Simulation summary

## trigonal CsK2Sb2Br9 [P-3m1, No. 164]
r²SCAN+rVV10 results
conventional cell volume: 498.3 Å³
number of formula units Z: 1
volume per atom: 35.59 Å³

## Hg4AgCuAl2 [R-3m]
PET-OMat-S (machine-learned potential) results
conventional cell volume (hexagonal axes, 24 atoms): 487.7 Å³
volume per atom: 20.32 Å³

## InSe [I4/mcm]
PBEsol results
conventional cell volume: 423.2 Å³
number of formula units Z: 8

## trigonal RbNaTeCl6 [P312, No. 149]
PET-MAD-S 1.6 (machine-learned potential) results
conventional cell volume: 302.2 Å³
number of formula units Z: 1

## hexagonal ordered Hf0.5Zr0.5N [P-6m2, No. 187]
PBE results
conventional cell volume: 47.63 Å³
number of atoms in the cell: 4

## tetragonal NbP (niobium phosphide) [I4_1md, No. 109]
MACE-MPA-0+D3(BJ) (machine-learned potential) results
conventional cell volume: 120.5 Å³
number of atoms in the cell: 8
volume per atom: 15.07 Å³

## hexagonal ZrScC4 (zirconium scandium carbide) [P6/mmm, No. 191]
HSE06 results
conventional cell volume (6 atoms): 51.71 Å³

## orthorhombic Hf2ZrSi2Se [Pmmn, No. 59]
r2SCAN results
conventional cell volume: 217.9 Å³
number of atoms in the cell: 12

## trigonal ScCu2GaO4 (scandium copper gallium oxide) [P312, No. 149]
MACE-MPA-0 (machine-learned potential) results
conventional cell volume: 295.9 Å³
number of formula units Z: 3

## tetragonal intermetallic Fe2Ru9Ag [P4/mmm, No. 123]
PET-OMat-S (machine-learned potential) results
conventional cell volume: 163.2 Å³
number of formula units Z: 1

## tetragonal WOCl4 [I4, No. 79]
rev-vdW-DF2 results
conventional cell volume: 280.7 Å³
number of atoms in the cell: 12
volume per atom: 23.39 Å³

## trigonal Bi2Sb4Te9 [P-3m1, No. 164]
rev-vdW-DF2 results
conventional cell volume: 501.6 Å³
number of formula units Z: 1

## cubic intermetallic MnSn4 [Im-3m, No. 229]
r2SCAN results
conventional cell volume (Z = 2): 259.0 Å³

## triclinic NaGdCl4 (sodium gadolinium chloride) [P-1, No. 2]
r2SCAN results
conventional cell volume (Z = 2): 308.5 Å³

## NbW2Mo3Co7 [R3m]
r2SCAN results
conventional cell volume (hexagonal axes): 506.5 Å³
number of atoms in the cell: 39

## trigonal intermetallic Pt2CuAl6 [P-3m1, No. 164]
PBE results
conventional cell volume (9 atoms): 154.4 Å³
volume per atom: 17.16 Å³

## Y2MnFeO6 [P-6m2]
PBEsol results
remark: not the ground state
conventional cell volume: 122.5 Å³
number of formula units Z: 1
volume per atom: 12.25 Å³

## tetragonal Ta3Sb4 (tantalum antimonide) [I4/mmm, No. 139]
r2SCAN results
conventional cell volume (14 atoms): 291.8 Å³

## hexagonal intermetallic Ta5Ga4 [P6_3/mcm, No. 193]
r2SCAN results
conventional cell volume (Z = 2): 293.8 Å³
volume per atom: 16.32 Å³

## tetragonal ZrPd5Si (zirconium palladium silicide) [P4/mmm, No. 123]
r2SCAN results
conventional cell volume (7 atoms): 109.7 Å³

## LuMoO4I [C2/m]
r2SCAN results
conventional cell volume (Z = 4): 525.8 Å³

## orthorhombic intermetallic MoRu [Pmma, No. 51]
HSE12s results
conventional cell volume (4 atoms): 56.79 Å³
volume per atom: 14.20 Å³

## Al3P2As [Cm]
MACE-MPA-0 (machine-learned potential) results
conventional cell volume: 518.9 Å³
number of atoms in the cell: 24

## monoclinic C12H16FeN2O8 [C2/m, No. 12]
r²SCAN+rVV10 results
conventional cell volume: 689.5 Å³
number of formula units Z: 2